r²SCAN predicts that titanium sulfide (Ti5S8) [C2/m] has a mean Bader charge (Ti) of 1.73 e and a mean Bader charge (S) of -1.08 e.